DFT results

We ran r2SCAN+rVV10 on strontium bismuth oxide (Sr10Bi4O3) (I4/mmm) and found that its incompressibility is 40 GPa.
When TcNi2B2 (Pmmn) is calculated with r²SCAN, the incompressibility is 296 GPa.
When titanium niobium silicide (Ti2NbSi2) (P4/mbm) is calculated with r²SCAN, the incompressibility is 167 GPa.
We ran r2SCAN+rVV10 on Ga15PdGe4Sb8Te4 (Cm) and found that its incompressibility is 56 GPa.
We ran r²SCAN on Al2SeO6 (Pnnm) and found that its incompressibility is 178 GPa.
When copper thallium oxide (CuTlO2) (P-4m2) is calculated with MACE-MPA-0 (machine-learned potential), the incompressibility is 86 GPa.
When La3Mn2N5 (Immm) is calculated with r²SCAN, the incompressibility is 148 GPa.
When yttrium nickel copper silicide (YNiCuSi2) (I-4m2) is calculated with r²SCAN, the incompressibility is 137 GPa.
When dysprosium palladium silicide (DyPd2Si) (Pnma) is calculated with r²SCAN, the incompressibility is 138 GPa.
We ran r2SCAN+rVV10 on Bi2AsS2 (C2/m) and found that its incompressibility is 38 GPa.
We ran r²SCAN on intermetallic Th3Pt5 (P-62m) and found that its incompressibility is 151 GPa.
We ran r²SCAN on niobium manganese antimonide (NbMnSb) (F-43m) and found that its incompressibility is 110 GPa.